DFT results

LiSiS2 (P2/m, No. 10) by strained cells' stresses (r2SCAN) => longitudinal modulus, as AMSET was given it 70 GPa
ScAsTe3 (C2/m, No. 12), temperature: 600, bands: hse06, carriers: holes, doping: 19 by strained cells' stresses (r2SCAN+rVV10) => longitudinal modulus, as AMSET was given it 52 GPa
ZrGeO3 (R-3, No. 148) by strained cells' stresses (r2SCAN+U+rVV10) => longitudinal modulus, as AMSET was given it 76 GPa
ZrSe2 (P-3m1, No. 164), temperature: 300, bands: hse06, carriers: electrons, doping: 19 by strained cells' stresses (r2SCAN+rVV10) => longitudinal modulus, as AMSET was given it 66 GPa
AlSb (F-43m) by strained cells' stresses (r2SCAN) => longitudinal modulus, as AMSET was given it 99 GPa
AlY3O6 (Cmc2_1, No. 36) by strained cells' stresses (r2SCAN) => longitudinal modulus, as AMSET was given it 247 GPa
Cu3TlS2 (P-3m1, No. 164), temperature: 900, carriers: holes, doping: 19 by r2SCAN meta-GGA => longitudinal modulus, as AMSET was given it 38 GPa